Simulation summary

Calculations on LaLuSe3 [Cmcm] with r2SCAN+rVV10 yield a total spin moment of 0.00 μB/formula unit. Calculations on Pt2SbTe2 [R3m] with r2SCAN+rVV10 yield a magnetic moment of 0.00 μB per formula unit.